Computed values

2H-MoS2, niobium substitutional on molybdenum
functional: HSE06
remark: shallow levels aren't counted
stable charge state for all Fermi levels in the gap: -1 e

zincblende Si0.5Ge0.5 in F-43m, arsenic–gallium complex (As_Si–Ga_Si), ordered alloy
functional: HSE06
remark: As_Si–Ga_Si(0) can rearrange into a lower defect; shallow levels aren't counted
stable charge state for all Fermi levels in the gap: 0 e

Ge, arsenic–sulfur complex (As_Ge–S_Ge)
functional: HSE06
remark: shallow levels aren't counted
stable charge state for all Fermi levels in the gap: 1 e